Task: estimate the DFT-PBEsol result for rock-salt nickel hydride (NiH).
Answer: average linear thermal expansion coefficient at room temperature 14.61 ×10⁻⁶ K⁻¹, mode-averaged Grüneisen parameter at room temperature 2.197, isobaric heat capacity at room temperature 34.16 J/(mol K) and 298.15 K entropy 33.14 J/(mol K)